Formula  Symmetry  Method  Remark  ΔE_f [eV atom⁻¹]  lab value
PbCd3S3Se  R3m  LAK  doubtful: it includes the strain energy of another functional's geometry  -0.80  -
Ca4CdAs  P4/mmm  DFT (r2SCAN)  -  -0.63  -
Ta4Cu3  P6/mmm  DFT (r2SCAN)  -  0.02  -
GeAsSe  C2/m  r2SCAN+rVV10  -  -0.14  -
Co4Ge3Sb6Se3  R-3  DFT (r2SCAN)  -  -0.19  -
NiPt3Te4  Fmmm  AM05  doubtful: it includes the strain energy of another functional's geometry  0.13  -
CoNi5Zn6  Cmmm  DFT (r2SCAN)  -  -0.20  -
CoPdPt4  P4/mmm  DFT (r2SCAN)  -  -0.08  -
vacancy-ordered double perovskite Rb2WCl6  -  r2SCAN+SOC  -  -1.60  formation enthalpy = -1429 kJ/mol, or -1.646 eV/atom (single crystal, 298 K)
NiP2TeO8  P21/m  r2SCAN+U  -  -1.92  -
Fe4Rh4Pd5  I4/m  DFT (r2SCAN)  -  -0.10  -
Bi8In3RuTa4O27F  P1  hybrid DFT (HSE06)  -  -1.81  -
La2Zn3Sn  Fmmm  DFT (r2SCAN)  -  -0.56  -
TiSe2 (titanium(IV) selenide)  R-3c  rev-vdW-DF2  -  -1.13  -
C4H4N6O4  P21/c  r2SCAN+rVV10  -  -0.17  -
Rb2CuZn3F12  P21/m  DFT (r2SCAN)  -  -2.41  -
CdIn2GeN4  Pmn21  DFT (r2SCAN)  -  -0.11  -
ZrTiCo4  F-43m  mBEEF  doubtful: it includes the strain energy of another functional's geometry  -0.23  -
Sc2Rh3Ge5  Cmc21  DFT (r2SCAN)  -  -0.72  -
Sr4Ga2C  I41/amd  MS-PBEl  doubtful: it includes the strain energy of another functional's geometry  0.12  -
InSc2AlSb4  R3m  DFT (r2SCAN)  -  -0.43  -
Zn2(NH2)F3  Pmn21  DFT (r2SCAN)  -  -1.62  -
MnB2I8  C2/m  r2SCAN+U+rVV10  -  -0.23  -
CuSnBi  P63mc  DFT-PBEsol  -  0.08  -
Tl2PmTbSe4  P2/m  r2SCAN+rVV10  -  -1.60  -
In3Al2As3Bi2  R3m  DFT (r2SCAN)  -  -0.23  -
La3SnO  Pm-3m  SevenNet-0 (machine-learned potential)  -  -1.59  -
LiYSe2  R3m  hybrid DFT (HSE06)  doubtful: it includes the strain energy of another functional's geometry  -1.87  -
Rb3K2InBr6  C2/m  r2SCAN+rVV10  -  -1.76  -
Zr6Ti2Re  C2/m  DFT (r2SCAN)  -  -0.07  -
hexagonal yttrium monoaluminate  -  vdW-DF3-opt2  -  -3.48  YAlO3 (perovskite, Pnma): formation enthalpy = -1813.4 kJ/mol (298 K)
Rb2Cd2Se2S  C2/m  r2SCAN+rVV10  -  -1.07  -